{"formula": "PdNi₅ (101̄0) surface", "sg": "P3̄m1", "case": "8.8 Å thin film", "xc": "r2SCAN", "net magnetic moment μ [μB/atom]": 0.72}
{"formula": "Hf₁₅ReO₃₂", "sg": "Cm", "xc": "r2SCAN", "remark": "the magnetic order is undecided", "net magnetic moment μ [μB/atom]": 0.06}